Simulation summary

PET-OMAD-S (machine-learned potential) predicts that monoclinic In$_{2}$GaBi$_{3}$ (space group No. 8) has a formation energy per atom of 0.04 eV per atom. When FeSO4 (Cmcm) is measured, the formation enthalpy is -928.85 kJ/mol, or -1.6045 eV/atom (298 K). r2SCAN+U gives alpha-ferrous sulfate (space group No. 63) a formation energy per atom of -1.60 eV per atom. MACE-MPA-0 (machine-learned potential) predicts that Co3IrNi4 (space group P4/mmm) has a formation energy per atom of 0.06 eV per atom. r2SCAN+U+rVV10 predicts that monoclinic CsTi$_{2}$Cl$_{7}$ (space group No. 11) has a formation energy per atom of -2.03 eV per atom. HSE06+D3(BJ) predicts that tetragonal CaRuAs (space group No. 129) has a formation energy per atom of -0.83 eV per atom. r2SCAN+rVV10 gives triclinic ReHCl$_{6}$ (space group No. 2) a formation energy per atom of -0.79 eV per atom. r2SCAN+rVV10 predicts that tetragonal CdMnIn$_{4}$Se$_{8}$ (space group No. 81) has a formation energy per atom of -0.73 eV per atom. r2SCAN+rVV10 gives monoclinic K$_{3}$PrTb$_{2}$Te$_{6}$ (space group No. 12) a formation energy per atom of -1.67 eV per atom. DFT (r2SCAN) predicts that orthorhombic MoTc$_{4}$Si$_{3}$ (space group No. 63) has a formation energy per atom of -0.40 eV per atom. DFT (r2SCAN) predicts that monoclinic aluminum niobate (AlNbO$_{4}$) (space group No. 14) has a formation energy per atom of -3.01 eV per atom. SevenNet-l3i5+D3(BJ) (machine-learned potential) predicts that Cs3RbAuI2Cl (space group Pm) has a formation energy per atom of -1.45 eV per atom. DFT (r2SCAN) predicts that orthorhombic Co$_{6}$B (space group No. 59) has a formation energy per atom of -0.05 eV per atom. r2SCAN+rVV10 gives RbNaCdCl4 (space group P21/m) a formation energy per atom of -1.82 eV per atom. DFT (r2SCAN) predicts that a random alloy of Ca2Ga1.286Al0.714O5 (space group Ima2) has a formation energy per atom of -2.87 eV per atom. r2SCAN+U gives monoclinic K$_{2}$WF$_{7}$ (space group No. 15) a formation energy per atom of -2.99 eV per atom. r2SCAN+U predicts that NaNiInCl6 (space group P-31c) has a formation energy per atom of -1.43 eV per atom.